Computed values

HSE06 predicts that monoclinic Na<sub>5</sub>HF<sub>4</sub> in C2/m, #12 (+0.5% isotropic strain within the (010) plane) has a lattice constant a of 11.01 Å, a lattice constant b of 3.293 Å, a lattice constant c of 8.129 Å, a density of 2.487 g/cm³, a mean distance to the nearest neighbour of 2.325 Å and a shortest distance from Na to its first shell of neighbours of 2.318 Å.
PBEsol gives trigonal Mn<sub>6</sub>CN<sub>2</sub> in P-31m, #162 a lattice constant a of 4.729 Å, a lattice constant c of 4.342 Å, a density of 7.298 g/cm³, a mean distance to the nearest neighbour of 1.914 Å, a shortest distance from Mn to its first shell of neighbours of 1.911 Å and a longest distance from Mn to its first shell of neighbours of 1.932 Å.